Calculated properties

- Ca3Mg3Ge2S8 (R3m): hybrid DFT (HSE06) unit cell volume (hexagonal axes) 983.5 Å³, number of formula units Z 3
- BaSrAuBi (F-43m): PBEsol+D3(BJ) unit cell volume 494.0 Å³, number of formula units Z 4, volume per atom 30.88 Å³
- Zr3HfCu2 (P4/mmm): optB88-vdW unit cell volume 115.2 Å³, number of formula units Z 1
- MnMoO4 (manganese(II) molybdate) (Pnma): hybrid DFT (HSE06) unit cell volume (Z = 4) 349.2 Å³
- La4Ti5Si4O22 (C2/m): r2SCAN+U unit cell volume 855.4 Å³, number of atoms in the cell 70, volume per atom 12.22 Å³
- ordered Ba0.5Sr0.5TiO3 (P4/mmm): LDA+U unit cell volume (10 atoms) 121.0 Å³
- Rb5SnP3 (Pnma): DFT (r2SCAN) unit cell volume 1324 Å³, number of formula units Z 4
- Cd5HgS2Te4 (P3m1): DFT (PBEsol) unit cell volume 370.6 Å³, number of atoms in the cell 12
- Sn3Sb2As (Immm): DFT-LDA unit cell volume 311.6 Å³, number of formula units Z 2
- KBaHgBi (F-43m): WC unit cell volume (Z = 4) 564.0 Å³, volume per atom 35.25 Å³
- CsTl2Zn2Cl7 (R32): r2SCAN+rVV10 unit cell volume (hexagonal axes, Z = 3) 1212 Å³
- LiMnSi2B12 (Pnma): DFT (r2SCAN) unit cell volume 565.8 Å³, number of formula units Z 4, volume per atom 8.840 Å³
- MgZrRuRh (F-43m): hybrid DFT (HSE06) unit cell volume 254.6 Å³, number of atoms in the cell 16, volume per atom 15.91 Å³
- LaPtZnGa2 (Imm2): DFT (r2SCAN) unit cell volume (10 atoms) 197.8 Å³
- BaSr2Al4O9 (R-3m): DFT (PBEsol) unit cell volume (hexagonal axes) 537.5 Å³, number of atoms in the cell 48
- LiSbSe2 (C2/c): r2SCAN+rVV10 unit cell volume 376.6 Å³, number of atoms in the cell 16